Compound & Space group & Functional & Remark & Result \\
\hline
Li2TlAsS4 & I-42m & PET-MAD-S 1.6 (machine-learned potential) & - & unit cell volume 363.3 Å³; number of formula units Z 2 \\
cubic TaPtCuZn & F$\bar{4}$3m, cubic & r2SCAN meta-GGA & - & volume of the unit cell (Z = 4) 234.4 Å³; volume per atom 14.65 Å³ \\
trigonal TaNb$_{2}$MoCo$_{8}$ & P3m1, trigonal & r2SCAN meta-GGA & - & volume of the conventional unit cell (Z = 1) 153.8 Å³ \\
cubic KOs$_{2}$O$_{6}$ & Fd$\bar{3}$m, cubic & GGA-PBEsol & - & unit cell volume (Z = 8) 1028 Å³; volume per atom 14.28 Å³ \\
tetragonal Gd$_{2}$PdGa$_{10}$ & I4/mmm, tetragonal & PBE+U & - & cell volume (26 atoms) 510.4 Å³ \\
tetragonal ZrIrAuZn & I$\bar{4}$m2, tetragonal & GGA-PBEsol & - & cell volume V (Z = 2) 128.6 Å³ \\
Mg3CuAu4 & P4/mmm & r2SCAN meta-GGA & - & unit cell volume (8 atoms) 133.4 Å³; volume per atom 16.68 Å³ \\
orthorhombic SrRuO$_{3}$ (SRO) & Imma, orthorhombic & HSE06 hybrid DFT & - & unit cell volume 239.1 Å³; number of formula units Z 4 \\
cubic Cr$_{3}$Ge & Pm$\bar{3}$m, cubic & PET-OMat-S (machine-learned potential) & - & volume of the conventional unit cell (Z = 1) 49.72 Å³; volume per atom 12.43 Å³ \\
tetragonal La$_{4}$Pd$_{2}$Zn$_{2}$BC & I4/mmm, tetragonal & HSE06 hybrid DFT & - & unit cell volume (20 atoms) 468.0 Å³ \\
NaErS2 & R-3m & DFT-LDA & - & cell volume V (hexagonal axes) 249.5 Å³; number of formula units Z 3 \\
monoclinic MgP$_{3}$O$_{9}$ & Cc, monoclinic & r2SCAN meta-GGA & - & unit cell volume (52 atoms) 660.9 Å³ \\
monoclinic Co$_{3}$Pt$_{6}$Cu$_{2}$Ni & C2/m, monoclinic & r2SCAN meta-GGA & - & cell volume (Z = 2) 323.7 Å³ \\
trigonal Th$_{4}$Si$_{3}$Cl$_{2}$ & P$\bar{3}$m1, trigonal & r²SCAN+rVV10 & - & unit cell volume (9 atoms) 251.6 Å³; volume per atom 27.96 Å³ \\
rhombohedral K$_{2}$LiAs & R3m, rhombohedral & r2SCAN meta-GGA & doubtful: two programs disagree under PBEsol & unit cell volume (hexagonal axes, 12 atoms) 353.1 Å³ \\
BaCaGe4O10 & P1 & r2SCAN meta-GGA & - & volume of the unit cell 193.0 Å³; number of formula units Z 1; volume per atom 12.06 Å³ \\